Compound  Space group  Functional  Result
thallium copper technetium bromide (TlCuTcBr6)  P312  r2SCAN+rVV10  energy above the hull (EAH) 69 meV per atom; E_coh 3.02 eV/atom; D_calc 5.15 g cm⁻³; formation energy per atom including spin-orbit coupling -0.554 eV/atom
Sr3GeBr2  Immm  r2SCAN+rVV10  energy above the hull (EAH) 0.0 meV per atom; E_coh 3.70 eV/atom; D_calc 4.12 g cm⁻³
ordered CaZr0.25Ti0.75GeO5  P-1  DFT-r2SCAN  energy above the hull (EAH) 5 meV per atom; E_coh 6.03 eV/atom; D_calc 4.23 g cm⁻³
potassium cerium palladium sulfide (K2CePd3S6)  Fmmm  r2SCAN+rVV10  energy above the hull (EAH) 0.0 meV per atom; E_coh 4.33 eV/atom; D_calc 4.28 g cm⁻³